Simulation summary

Task: estimate the PET-OMAD-S (machine-learned potential) result for LiGaO2 [Pna21].
Answer: cell volume (Z = 4) 172.3 Å³ and volume per atom 10.77 Å³

Task: estimate the GGA-PBEsol result for CrMnO4 [P21/m].
Answer: cell volume (Z = 2) 121.1 Å³

Task: estimate the GGA-PBEsol result for cubic CmNi2 [No. 227].
Answer: cell volume 349.7 Å³ and number of atoms in the cell 24

Task: estimate the PBE+U result for hexagonal Rb6MnO4 [No. 186].
Answer: cell volume (22 atoms) 507.5 Å³

Task: estimate the PBE+D3(BJ) result for WMoTe4 [P21/m].
Answer: cell volume 293.8 Å³ and number of formula units Z 2

Task: estimate the PET-OMat-S (machine-learned potential) result for tetragonal EuCuAs [No. 109].
Answer: cell volume (12 atoms) 256.1 Å³

Task: estimate the MACE-MPA-0 (machine-learned potential) result for AuCu3-type ScIn3.
Answer: cell volume 93.33 Å³ and number of formula units Z 1

Task: estimate the r²SCAN+D4 result for Cu2SnS3 [Cc].
Answer: cell volume 473.5 Å³ and number of atoms in the cell 24

Task: estimate the r²SCAN result for orthorhombic BaCaGeO4 [No. 62].
Answer: cell volume (28 atoms) 435.7 Å³

Q: What does HISS give for orthorhombic PtAu2Hg [No. 35]?
A: The cell volume is 140.4 Å³, the number of atoms in the cell is 8 and the volume per atom is 17.55 Å³.

Q: What does PBEsol+D3(BJ) give for orthorhombic BTe [No. 42]?
A: The cell volume (Z = 8) is 318.1 Å³ and the volume per atom is 19.88 Å³.

Q: What does r²SCAN+rVV10 give for Sm16RuZn7Sb32 [I-42m]?
A: The cell volume is 2977 Å³ and the number of atoms in the cell is 112.

Task: estimate the GGA-PBEsol result for rhombohedral HgGaAlO4 [No. 160].
Answer: cell volume (hexagonal axes) 239.4 Å³ and number of atoms in the cell 21

Task: estimate the GGA-PBEsol result for TlPbSe2 [P4/mmm].
Answer: cell volume (Z = 2) 219.6 Å³ and volume per atom 27.45 Å³

Task: estimate the PBE+D3 result for AlB2-type VB2 [No. 191].
Answer: cell volume 22.77 Å³ and number of atoms in the cell 3

Task: estimate the rev-vdW-DF2 result for CaSnO2 [P4mm].
Answer: cell volume (Z = 1) 70.08 Å³